DFT results

## Fm-3m K2SiF6(110) on Fd-3m Co3O4(110)
r2SCAN+rVV10 with HSE06 band edges results
VBO (K₂SiF₆ − Co₃O₄): -4.34 eV
CBO (K₂SiF₆ − Co₃O₄): 2.66 eV